Formula & Space group & Case & Theory & E(ε) − E(0) [meV/atom] & Mean in-plane normal stress in the tension-positive convention [GPa] \\
\hline
RuO2 & P42/mnm & +3% biaxial strain in the (001) plane & GFN1-xTB (tight binding) & 17.35 & 7.324 \\